Calculated properties

MACE-MPA-0 (machine-learned potential) predicts that Ta$_{4}$V$_{4}$AlSn$_{3}$ (P2/m) has a formation energy of -0.01 eV/atom.
r2SCAN+U gives NaNi(CO$_{3}$)(SO$_{4}$) (P2$_{1}$) a distance to the next valence band of its spin of 0.02 eV.
the Bethe-Salpeter equation (on r2SCAN's bands) predicts that Rb2GeBr6 (Fm-3m) has a binding energy of the lowest singlet exciton by the Bethe-Salpeter equation of 0.523 eV, a separation of the lowest singlet from the first that isn't dark of 440 meV and a height of the lowest singlet exciton above the lowest triplet of 146.4 meV.
r²SCAN gives ordered PtSe$_{0.5}$S$_{0.5}$ (P-4m2) (remark: without LO-TO splitting) a highest zone-center phonon frequency of 427 cm-1.
r2SCAN+rVV10 predicts that Rb2RuCl6 (Fm-3m) has an effective density of valence states at 300 K of 6.4e+20 per cm³, a distance to the next valence band of its spin of 1.06 eV and a distance to the valence top of the other spin of 0.55 eV.
r2SCAN+rVV10 predicts that InSn$_{5}$Sb$_{6}$ (P3m1) has a net magnetic moment of 0.00 μB/atom.
HSE gives A15 Cr$_{3}$Si a lowest optical phonon at the zone centre (negative if imaginary) of 222.9 cm⁻¹.
r²SCAN gives BaAgAl$_{2}$Sn (I4mm) a states at Fermi level with spin-orbit coupling of 0.29 per eV per atom.
r2SCAN with HSE06 band edges predicts that Li on the Sr site in BaSrMgSi$_{2}$O$_{7}$ (P2$_{1}$) (remark: further charges may be stable) has a unpaired electrons (charge 0) of 1 and a unpaired electrons (charge -1) of 0.00.
HSE06 + spin-orbit coupling gives electrons in Na2Cd(SO4)2 (C2/c) a Seebeck coefficient at 300 K (doping 1e+18 per cm³) of -419 μV/K, a Seebeck coefficient at 300 K (doping 1e+19 per cm³) of -227 μV/K and a Seebeck coefficient at 300 K (doping 1e+20 per cm³) of -76 μV/K.
PBEsol + spin-orbit coupling gives YMg$_{2}$ZrAu$_{4}$ (P4/mmm) a resistivity at 300 K (a) of 39 μΩ cm and a resistivity at 300 K (c) of 36 μΩ cm.
the study of a defect in HSE06 (in r2SCAN's lattice) gives Br in an interstitial position in ordered PbZr$_{0.625}$Ti$_{0.375}$O$_{3}$ (Pm) a defect's donor level by HSE06, below the conduction-band bottom of 2.55 eV and a defect's acceptor level by HSE06, above the valence-band top of 1.11 eV.
GGA-PBEsol predicts that BeAg2GeSe4 (I-4) has a hole mass (harmonic mean over directions) of 0.210 m_e, a shear modulus (Hill average) of 19.81 GPa, a Young's modulus (Hill average) of 53.81 GPa, an elastic constant C11 of 86.37 GPa and an elastic constant C12 of 56.88 GPa.
r2SCAN+rVV10 gives amorphous boron zinc silicon oxide (B$_{0.42}$Zn$_{0.4}$Si$_{0.18}$O$_{1.39}$) (remark: a learned potential made the glass) a harmonic heat capacity (100 K) of 0.266 J/(g K), a harmonic heat capacity (150 K) of 0.387 J/(g K), a harmonic heat capacity (200 K) of 0.485 J/(g K), a harmonic heat capacity (250 K) of 0.568 J/(g K), a harmonic heat capacity (300 K) of 0.636 J/(g K) and a harmonic heat capacity (400 K) of 0.741 J/(g K).
HSE predicts that ZnGeN$_{2}$ (R-3m) (at the lattice parameters of ZnSiN$_{2}$) has a calculated smallest direct gap of 3.094 eV. As measured, unstrained ZnGeN2 (Pna21) has a band gap of 3.2 eV.
r²SCAN gives La$_{2}$NiPd$_{3}$Sn$_{4}$ (P-4m2) a quadrupole coupling size (Ni) of 0.422 MHz and a highest NQR line (Ni) of 0.211 MHz.